## P21/c La2SiO5(100) on P21/m PbTi3O7(101)
r2SCAN+rVV10 with HSE06 band edges results
valence-band edge of the film above that of the substrate: -0.35 eV
conduction-band edge of the film above that of the substrate: 2.60 eV

## orthorhombic SrCO$_{3}$ (100) on a rhombohedral YOF (0001) substrate
r2SCAN+rVV10 with HSE06 band edges results
valence-band edge of the film above that of the substrate: -0.26 eV
conduction-band edge of the film above that of the substrate: -0.52 eV

## P-4m2 AlInAs2(100) [zincblende (110)] on I-42d AgInSe2(110)
r2SCAN+rVV10 with HSE06 band edges results
remark: not checked against measurements
valence-band edge of the film above that of the substrate: 0.37 eV
conduction-band edge of the film above that of the substrate: 0.88 eV

## rhombohedral InBO$_{3}$ (10-14) on a rhombohedral IrF$_{3}$ (10-14) substrate
r2SCAN+rVV10 with HSE06 band edges results
valence-band edge of the film above that of the substrate: -2.37 eV
conduction-band edge of the film above that of the substrate: -0.84 eV

## R-3m Ba3Nb2O8(01-12) on R-3m Cs2O(10-14), fit 2
r2SCAN+rVV10 with HSE06 band edges results
valence-band edge of the film above that of the substrate: -3.42 eV
conduction-band edge of the film above that of the substrate: 0.504 eV

## tetragonal ThOTe (001) on a hexagonal WSe$_{2}$ (0001) substrate
r2SCAN+rVV10 with HSE06 band edges results
valence-band edge of the film above that of the substrate: -0.348 eV
conduction-band edge of the film above that of the substrate: -1.22 eV

## orthorhombic Sb$_{2}$Se$_{3}$ (100) on an orthorhombic Bi$_{2}$S$_{3}$ (100) substrate, coincidence cell 2
r2SCAN+rVV10 with HSE06 band edges results
valence-band edge of the film above that of the substrate: 0.572 eV
conduction-band edge of the film above that of the substrate: 0.287 eV

## cubic Mg$_{2}$Sn (111) on an orthorhombic Si$_{2}$CN$_{4}$ (100) substrate
r2SCAN+rVV10 with HSE06 band edges results
valence-band edge of the film above that of the substrate: 2.99 eV
conduction-band edge of the film above that of the substrate: -2.74 eV

## Fm-3m CaS(100) on P63/mmc MoSe2(0001), fit 2
r2SCAN+rVV10 with HSE06 band edges results
valence-band edge of the film above that of the substrate: -0.322 eV
conduction-band edge of the film above that of the substrate: 1.67 eV

## orthorhombic Al$_{2}$TiO$_{5}$ (010) on an orthorhombic BaTiO$_{3}$ (010) substrate
r2SCAN+rVV10 with HSE06 band edges results
valence-band edge of the film above that of the substrate: -0.40 eV
conduction-band edge of the film above that of the substrate: 0.81 eV

## tetragonal AgInSe$_{2}$ (110) on a tetragonal InGaAs$_{2}$ (100) [zincblende (110)] substrate
r2SCAN+rVV10 with HSE06 band edges results
remark: not checked against measurements
valence-band edge of the film above that of the substrate: -0.59 eV
conduction-band edge of the film above that of the substrate: -0.27 eV

## Fd-3m La2Zr2O7(110) on F-43m ZnS(110)
r2SCAN+rVV10 with HSE06 band edges results
valence-band edge of the film above that of the substrate: -1.49 eV
conduction-band edge of the film above that of the substrate: 0.65 eV

## P21 Te2O5(001) on Pmn21 Te2SO7(110)
r2SCAN+rVV10 with HSE06 band edges results
valence-band edge of the film above that of the substrate: -0.466 eV
conduction-band edge of the film above that of the substrate: -1.96 eV

## R-3c Ga2O3(0001) on P-3m1 BaMg2Bi2(0001)
r2SCAN+rVV10 with HSE06 band edges results
valence-band edge of the film above that of the substrate: -4.22 eV
conduction-band edge of the film above that of the substrate: -0.157 eV

## rhombohedral TlSbTe$_{2}$ (0001) on an orthorhombic Ag$_{3}$AsS$_{4}$ (010) substrate
r2SCAN+rVV10 with HSE06 band edges results
valence-band edge of the film above that of the substrate: 1.66 eV

## chalcopyrite AgInTe$_{2}$ (110) on a tetragonal HgCdTe$_{2}$ (100) [zincblende (110)] substrate, coincidence cell 2
r2SCAN+rVV10 with HSE06 band edges results
remark: not checked against measurements
valence-band edge of the film above that of the substrate: 0.02 eV
conduction-band edge of the film above that of the substrate: 0.38 eV

## cubic CdSe (111)A on an orthorhombic CsO (010) substrate
r2SCAN+rVV10 with HSE06 band edges results
valence-band edge of the film above that of the substrate: -0.588 eV
conduction-band edge of the film above that of the substrate: -2.43 eV

## cubic Sc$_{4}$C$_{3}$ (110) on a cubic BaF$_{2}$ (110) substrate
r2SCAN+rVV10 with HSE06 band edges results
valence-band edge of the film above that of the substrate: 6.99 eV
conduction-band edge of the film above that of the substrate: -0.88 eV

## spinel MgSc$_{2}$S$_{4}$ (100) on a spinel MgIn$_{2}$S$_{4}$ (100) substrate
r2SCAN+rVV10 with HSE06 band edges results
valence-band edge of the film above that of the substrate: 0.0777 eV
conduction-band edge of the film above that of the substrate: -0.0410 eV

## hexagonal MoTe$_{2}$ (0001) on an olivine-type Ca$_{2}$GeO$_{4}$ (101) substrate
r2SCAN+rVV10 with HSE06 band edges results
valence-band edge of the film above that of the substrate: 0.986 eV
conduction-band edge of the film above that of the substrate: -3.26 eV

## P-4m2 Ga2AsP(001) [zincblende (100)] on F-43m GaAs(100), fit 2
r2SCAN+rVV10 with HSE06 band edges results
remark: not checked against measurements
valence-band edge of the film above that of the substrate: -0.19 eV
conduction-band edge of the film above that of the substrate: 0.26 eV

## Fm-3m MnS(100) on P63/mmc YCuO2(10-10)
r2SCAN+rVV10 with HSE06 band edges results
valence-band edge of the film above that of the substrate: 0.92 eV
conduction-band edge of the film above that of the substrate: -0.19 eV

## orthorhombic Ba$_{2}$ZnAs$_{2}$ (010) on a tetragonal Ba$_{2}$ZnN$_{2}$ (001) substrate
r2SCAN+rVV10 with HSE06 band edges results
valence-band edge of the film above that of the substrate: 0.02 eV
conduction-band edge of the film above that of the substrate: -0.05 eV

## P21/c La2SiO5(10-1) on I41/amd CaCrO4(101)
r2SCAN+rVV10 with HSE06 band edges results
valence-band edge of the film above that of the substrate: 1.29 eV
conduction-band edge of the film above that of the substrate: 3.97 eV